LDA+SOC run on ReCo3 (P63/mmc) (remark: doubtful) finished: D(E) averaged from about 0.2 eV below to about 0.2 eV above EF = 1.231 states/eV per atom
LDA run on ordered CdSn0.5Si0.5As2 (I-4, No. 82) finished: Voigt–Reuss–Hill shear modulus = 29.21 GPa, E_Hill = 76.48 GPa, highest phonon frequency at q = 0 for the cell used in the calculation = 376.6 cm-1, mixing energy relative to CdSiAs2 and CdSnAs2 in the I-42d structure = 2.874 meV per atom, isotropic Poisson ratio (VRH) = 0.309, longitudinal acoustic velocity (polycrystalline average) = 4.354 km s⁻¹
r2SCAN run on ScNi4Cu2 (I4/mmm) finished: ε′(633 nm) = -6.4, imaginary part of the dielectric constant at a wavelength of 633 nm = 26
LDA+U run on super-tetragonal bismuth iron oxide finished: total magnetic moment per atom = 0.0 Bohr magnetons per atom; vs measured: BiFeO3 (perovskite): saturation moment per atom = 0.01 μB (in a saturating field, 5 K, weak ferromagnetism of canted antiferromagnet, epitaxial film, SQUID magnetometry)
HSE06+D3 run on C5N4 (R3c, No. 161), at 1 GPa finished: lowest Γ-point phonon frequency excluding acoustic modes (imaginary reported as negative) = 59.07 cm-1
r2SCAN+rVV10 run on ZnGa2O4(001)–TiN(001) interface finished: film–substrate separation = 1.98 Å
r2SCAN run on Ni4Sc3Y (R-3m, No. 166) finished: formation energy from the elements = -0.4 eV atom⁻¹
r2SCAN run on melilite-type distrontium magnesium disilicate, at 600 K finished: κL ∥ a (within one 100 nm grain) = 1.8 W/m-K, κL along b in a single 100 nm grain = 1.8 W/m-K, c-axis κph within one 100 nm crystallite = 1.1 W/m-K
r2SCAN run on ZrHf2As2 (P4/mbm, No. 127) finished: shear elastic modulus = 74.7 GPa, Young's modulus E = 190 GPa, lateral contraction ratio ν = 0.27, ρ = 10.5 g/cm³, bulk modulus (K) = 140 GPa, universal anisotropy = 0.26
r2SCAN+rVV10 run on elemental bismuth-II (remark: has imaginary modes) finished: phonon ω_min (imaginary modes negative) = -37 cm-1, ω_max = 103 cm-1
r2SCAN run on RhSrLiF6 (P312, No. 149) finished: splitting of the top two valence bands = 0.00 eV
r2SCAN run on Sn3InPt12 (P4/mmm, No. 123) finished: a-axis lattice constant = 4.023 Å, cell parameter along the c axis = 16.07 Å
PBE0 run on braunite (Mn7SiO12) finished: shear modulus (isotropic average) = 77.0 GPa, polycrystalline Young's modulus E = 204 GPa, isotropic Poisson ratio ν = 0.323, elastic stiffness constant C11 = 287 GPa, elastic stiffness constant C12 = 135 GPa, elastic stiffness constant C13 = 140 GPa
r2SCAN+rVV10 run on PtSi(011) [Pnma]/Ni2Si(100) [Pnma] interface finished: interface separation energy = 3.13 J/m², smallest cross-interface atomic separation = 2.20 Å, ΔΦ (PtSi relative to Ni2Si) = 0.451 eV
r2SCAN run on ZnCoTi (Cmcm, No. 63) finished: logarithmic volume derivative of the magnetic moment = 12.0, bulk modulus (K) = 141 GPa
r2SCAN run on ScLiS2 (R3m) finished: lowest Γ-point phonon frequency excluding acoustic modes (imaginary reported as negative) = 132.9 cm-1, average ε∞ = 5.401, zero-frequency electronic refractive index (directional average) = 2.324, ne − no = -0.422